* Hf<sub>5</sub>Ge<sub>4</sub> (Pnma), T = 600 K: r2SCAN phonon frequency below which 50% of the heat is carried for a grain size of 100 nm 49 cm⁻¹, phonon frequency below which 90% of the heat is carried for a grain size of 100 nm 105 cm⁻¹
* BaZn<sub>2</sub>In<sub>2</sub> (I4/mmm): r2SCAN DOS at the Fermi level 0.40 per eV per atom
* Mn2IrH6 (R-3m), double counting: fixed, bands: r2scan, kelvin: 600: r2SCAN+DMFT at 600 K with a fixed double counting, paramagnetic DMFT-calculated electronic gap of the paramagnet 0.0 eV, DMFT long-time local moment along one axis in the paramagnetic state, maximum over sites 4.04 Bohr magnetons, maximum instantaneous local moment along a single axis (DMFT) 4.11 Bohr magnetons
* C<sub>14</sub>H<sub>8</sub>Se<sub>2</sub> (P2<sub>1</sub>/c): r2SCAN+rVV10 2p orbital population per C atom (occupied states) 3.1, 1s orbital population per H atom (occupied states) 0.7, DOS-weighted average of E − E<sub>VBM</sub> over occupied H 1s states -6.43 eV, 4p orbital population per Se atom (occupied states) 3.8, DOS-weighted average of E − E<sub>VBM</sub> over occupied Se 4p states -3.35 eV